First-principles data

| Formula | Space group | Case | Functional | Result |
|---|---|---|---|---|
| triclinic As$_{16}$S$_{17}$ | P1 | (100) surface plane | r²SCAN+rVV10 | surface energy 0.15 J/m² |
| orthorhombic TaMoRuCo$_{4}$Rh | Amm2 | -1.5% uniaxial strain along [100] | DFT-r2SCAN | density of states within about 0.2 eV of the Fermi level 0.723 states/eV per atom; energy relative to the unstrained cell 4.070 meV/atom; uniaxial stress, positive in tension -7.085 GPa |
| tetragonal ScGeTaO$_{6}$ | P4$_{2}$nm | (100) surface plane, 7.0 Å film | HSEsol | calculated smallest direct gap 4.419 eV |
| Li6CuO4 | P42/nmc | - | DFT-r2SCAN | hole mass (in the ab plane) 2.6 m_e; hole mass (along c) 35 m_e |
| monoclinic RbMnF$_{4}$·H$_{2}$O | C2/c | (11$\bar{1}$) surface plane, H-terminated, with Rb beneath | r²SCAN+U | tensile surface stress averaged over directions 0.2 N/m |
| monoclinic SiSb | C2/m | - | r²SCAN+rVV10 | elastic constant (C46) 13.1 GPa |
| monoclinic NaInF$_{3}$ | C2/m | - | DFT-r2SCAN | field gradient Vzz (Na) 0.63 ×10²¹ V/m²; field gradient's asymmetry (Na) 0.85; quadrupole coupling size (Na) 1.58 MHz; highest NQR line (Na) 0.880 MHz; field gradient Vzz (In) -22.8 ×10²¹ V/m²; field gradient's asymmetry (In) 0.37 |
| ZnTa2O6 | P42/mnm | W on Ta's site | DFT-HSE06 | transition level above valence band (+1/0) 3.11 eV; transition level below conduction band (+1/0) 1.36 eV; transition level above valence band (0/-1) 3.60 eV; transition level below conduction band (0/-1) 0.87 eV; transition level above valence band (-1/-2) 3.91 eV; transition level below conduction band (-1/-2) 0.56 eV |